formula  symmetry  method  result
BeCdGeOS3  P1, triclinic  SCAN0  unit cell volume (7 atoms) 129.4 Å³; volume per atom 18.48 Å³
In3SSeTe  P3m1, trigonal  PET-OMat-S (machine-learned potential)  unit-cell volume 164.0 Å³; number of formula units Z 1; volume per atom 27.33 Å³
CsK2Ac3Te6  C2/m  PET-MAD-S 1.6 (machine-learned potential)  unit cell volume (24 atoms) 1021 Å³
ZnTe  R-3m  HSE06+D3  volume of the conventional unit cell (hexagonal axes, 12 atoms) 339.7 Å³
Hf3PtS6Se2  C2/m, monoclinic  r2SCAN+rVV10  volume of the conventional unit cell (24 atoms) 528.1 Å³
manganese nickel silicide (Mn8Ni6Si3)  Pm-3m, cubic  r2SCAN meta-GGA  volume of the conventional unit cell (Z = 1) 227.3 Å³
Mg2SnGeAs4  I-4  MACE-MPA-0 (machine-learned potential)  unit cell volume 432.7 Å³; number of formula units Z 2
tin cadmium mercury sulfide (SnCd2HgS4)  I-42m, tetragonal  HSE06 hybrid DFT  unit cell volume (Z = 2) 441.9 Å³